Calculated properties

Q: What does r2SCAN meta-GGA give for Nd2Ga2Ge (Cmcm)?
A: The unit-cell volume is 469.2 Å³ and the number of formula units Z is 4.

Q: What does r2SCAN+rVV10 give for Ca5Si2Te2 (Cmce)?
A: The unit-cell volume (Z = 4) is 990.4 Å³.